First-principles data

In2PtLi [Fm-3m, cubic] by GGA-PBE → net magnetic moment μ 0.00 μ_B/atom
VFeSbO6 [P42nm, tetragonal] by r²SCAN+U → net magnetic moment μ 0.00 μ_B/atom
CaCuAs [P-6m2] by r²SCAN → net magnetic moment μ 0.00 μ_B/atom
TiCoKO4 [Pma2, orthorhombic] by r²SCAN+rVV10 → net magnetic moment μ 0.00 μ_B/atom
VCuLiF7 [P-1, triclinic] by r²SCAN+U → net magnetic moment μ 0.00 μ_B/atom
Hg2Ba2Te3F2 [I-4m2, tetragonal] by r²SCAN → net magnetic moment μ 0.00 μ_B/atom
BiF3 [P63/mmc] by GGA-PBEsol → net magnetic moment μ 0.00 μ_B/atom
pyrochlore TaNaO3 by r²SCAN → net magnetic moment μ 0.00 μ_B/atom
CsBa2InPa2O9 [P-3m1] by r²SCAN → net magnetic moment μ 0.00 μ_B/atom
anti-CdI2-type Ag2F by HSE → net magnetic moment μ 0.00 μ_B/atom
ordered Zr0.5Ti0.5B [Amm2, orthorhombic] by r²SCAN (remark: the magnetic order is undecided) → net magnetic moment μ 0.06 μ_B/atom
PdNaH2 [R-3m, rhombohedral] by r²SCAN → net magnetic moment μ 0.00 μ_B/atom
BiKF4 [P4/mmm, tetragonal] by r²SCAN → net magnetic moment μ 0.00 μ_B/atom
TmCuSn [P63mc] by GGA-PBE (remark: 4f moments left out) → net magnetic moment μ 0.00 μ_B/atom
MoWCaO7 [P1, triclinic] by r²SCAN → net magnetic moment μ 0.00 μ_B/atom
Be2Fe5P [I4/mcm, tetragonal] by r²SCAN → net magnetic moment μ 1.53 μ_B/atom
ThSe [Fm-3m] by r²SCAN → net magnetic moment μ 0.00 μ_B/atom
WTl2Cl6 [I4/mmm, tetragonal] by r²SCAN → net magnetic moment μ 0.00 μ_B/atom
Ni2LaGe2 [I4/mmm, tetragonal] by r²SCAN+rVV10 → net magnetic moment μ 0.00 μ_B/atom
BiLiO2 [Ibam, orthorhombic] by GGA-PBE → net magnetic moment μ 0.00 μ_B/atom
ZnRa2Si2O7 [P-421m, tetragonal] by r²SCAN → net magnetic moment μ 0.00 μ_B/atom
Ag2BaNa2Se3 [P4mm, tetragonal] by r²SCAN+rVV10 → net magnetic moment μ 0.00 μ_B/atom
antiperovskite InTb3N by r²SCAN (remark: 4f moments left out) → net magnetic moment μ 0.00 μ_B/atom
Os2TiZnSr4O12 [P-1, triclinic] by r²SCAN+U → net magnetic moment μ 0.00 μ_B/atom